Formula  Symmetry  Theory  Result
ZnNiCr₄S₈  F-43m  DFT-r2SCAN  electrons per atom (filled shells, Zn 3d) 10; band centre from the valence band top (filled shells, Zn 3d) -7.07 eV; electrons per atom (filled shells, Ni 3d) 8.5; band centre from the valence band top (filled shells, Ni 3d) -2.71 eV; electrons per atom (filled shells, Cr 3d) 4.7; band centre from the valence band top (filled shells, Cr 3d) -2.44 eV
Nb₂V₂C₃  C2/m  DFT-r2SCAN  field gradient Vzz (Nb) 5.54 ×10²¹ V/m²; field gradient's asymmetry (Nb) 0.21; quadrupole coupling size (Nb) 42.9 MHz; highest NQR line (Nb) 7.12 MHz; field gradient Vzz (V) -6.60 ×10²¹ V/m²; field gradient's asymmetry (V) 0.31
K₅LiSbAs  R3m  DFT-PBEsol  formation energy -0.4 eV per atom
Hf4Ru3Cu  Pmmm  DFT-r2SCAN  interband ε2 (0.5 eV) 33; interband ε2 (0.75 eV) 21; interband ε2 (1 eV) 24; interband ε2 (1.25 eV) 32; interband ε2 (1.5 eV) 29; interband ε2 (2 eV) 22
SrPuCl₄  C2/c  r2SCAN+rVV10  electron mass (along c) 0.79 m_e
R32 Ni3Se2(01-12) on Pnma GeS(001)  -  r2SCAN+rVV10  shortest distance across 2.28 Å; interface dipole -0.04 eV
NbAgZn2  P4/mmm  DFT-r2SCAN  states at the Fermi level 0.36 per eV per atom
La₆As₃TeSe₂  C2/m  r2SCAN+rVV10  field gradient Vzz (Te) -1.55 ×10²¹ V/m²; field gradient's asymmetry (Te) 0.79; field gradient Vzz (Se) 0.55 ×10²¹ V/m²; field gradient's asymmetry (Se) 0.90